Simulation summary

DFT-r2SCAN gives ScV2Ni9 [P4/mmm] a unit cell volume of 136.7 Å³, a number of formula units Z of 1 and a volume per atom of 11.39 Å³.
DFT-PBEsol predicts that BAs [Fm-3m] has a unit cell volume (Z = 4) of 95.74 Å³ and a volume per atom of 11.97 Å³.
DFT-HSE06 gives BaSrZrTaO<sub>6</sub> [F-43m] a unit cell volume (40 atoms) of 555.3 Å³ and a volume per atom of 13.88 Å³.
DFT-r2SCAN gives HfTiO4 [Pmn21] a unit cell volume (12 atoms) of 153.0 Å³ and a volume per atom of 12.75 Å³.
r²SCAN+SOC predicts that Hf<sub>5</sub>ZrGa<sub>2</sub>N<sub>2</sub> [Amm2] has a unit cell volume (20 atoms) of 328.5 Å³.
r²SCAN+rVV10 predicts that CsCuSnO<sub>3</sub> [C2/c] has a unit cell volume (Z = 4) of 476.4 Å³.
PET-OMat-S (machine-learned potential) gives MoCo<sub>3</sub> [I4/mmm] a unit cell volume (Z = 2) of 92.97 Å³.
AM05 predicts that WNi<sub>4</sub> [R-3m] has a unit cell volume (hexagonal axes) of 175.9 Å³ and a number of formula units Z of 3.
DFT-r2SCAN predicts that Ga3Al5PAs7 [Pm] has a unit cell volume (16 atoms) of 360.2 Å³.
DFT-HSE06 gives Ga4Al3NP6 [R3m] a unit cell volume (hexagonal axes, 42 atoms) of 796.7 Å³.
DFT-PBEsol predicts that LiNi<sub>2</sub>Ge [Immm] has a unit cell volume (8 atoms) of 87.76 Å³.
DFT-r2SCAN gives Au<sub>4</sub>Al<sub>3</sub> [I4/mmm] a unit cell volume (14 atoms) of 230.6 Å³.
DFT-r2SCAN predicts that Co2Si [P63/mmc] has a unit cell volume of 62.04 Å³ and a number of formula units Z of 2.
optB88-vdW gives ScNbSe2Te2 [Pmn21] a unit cell volume of 336.4 Å³ and a number of formula units Z of 2.
DFT-PBEsol gives BeCdSi<sub>2</sub>As<sub>4</sub> [I-4] a unit cell volume (16 atoms) of 339.4 Å³.
r²SCAN+SOC predicts that Ba<sub>2</sub>H<sub>2</sub>O<sub>2</sub>ClBr [P3m1] has a unit cell volume (Z = 1) of 183.3 Å³ and a volume per atom of 22.91 Å³.
DFT-r2SCAN predicts that NiAs<sub>2</sub>O<sub>6</sub> [P-31m] has a unit cell volume (Z = 1) of 87.39 Å³ and a volume per atom of 9.710 Å³.
r²SCAN+rVV10 predicts that Y2(CN2)3 [R-3c] has a unit cell volume (hexagonal axes) of 1060 Å³, a number of formula units Z of 6 and a volume per atom of 16.06 Å³.
r²SCAN+rVV10 predicts that TiWSe<sub>2</sub>Te<sub>2</sub> [P-6m2] has a unit cell volume of 142.7 Å³ and a number of atoms in the cell of 6.
DFT-r2SCAN gives Sc2Mg2Rh3 [R-3m] a unit cell volume (hexagonal axes, 21 atoms) of 373.6 Å³.
DFT (LDA) predicts that NaNbO<sub>3</sub> [Amm2] has a unit cell volume (Z = 2) of 121.1 Å³.
DFT-HSE06 predicts that Sc<sub>4</sub>Mo<sub>2</sub>AsTe [Cmmm] has a unit cell volume (16 atoms) of 336.7 Å³ and a volume per atom of 21.04 Å³.
DFT-PBEsol gives NbP<sub>2</sub> [C2/m] a unit cell volume of 187.2 Å³, a number of formula units Z of 4 and a volume per atom of 15.60 Å³.
DFT-r2SCAN predicts that Ca<sub>2</sub>CoRu<sub>3</sub>B<sub>4</sub> [C2] has a unit cell volume (20 atoms) of 277.0 Å³.
DFT-r2SCAN gives InGeSe [R-3m] a unit cell volume (hexagonal axes) of 507.6 Å³ and a number of atoms in the cell of 18.
optB88-vdW gives BiGaN<sub>2</sub> [R-3m] a unit cell volume (hexagonal axes) of 165.3 Å³ and a number of atoms in the cell of 12.
HISS predicts that SrRuGa [P4/nmm] has a unit cell volume of 144.4 Å³ and a number of formula units Z of 2.
SevenNet-l3i5 (machine-learned potential) predicts that Ta<sub>2</sub>NbGa<sub>2</sub> [P4/mbm] has a unit cell volume of 169.1 Å³ and a number of formula units Z of 2.
r²SCAN+U predicts that NiMnV<sub>4</sub>O<sub>12</sub> [P-1] has a unit cell volume (18 atoms) of 200.0 Å³.
DFT-HSE06 predicts that Mg<sub>2</sub>CoZn<sub>3</sub> [R-3m] has a unit cell volume (hexagonal axes) of 273.3 Å³ and a number of atoms in the cell of 18.
DFT-PBE gives Si<sub>5</sub>Ge<sub>3</sub> [P-43m] a unit cell volume of 172.4 Å³ and a number of formula units Z of 1.
MACE-MPA-0 (machine-learned potential) predicts that CdZnSn<sub>2</sub>Sb<sub>4</sub> [Fmm2] has a unit cell volume of 1088 Å³, a number of formula units Z of 4 and a volume per atom of 34.00 Å³.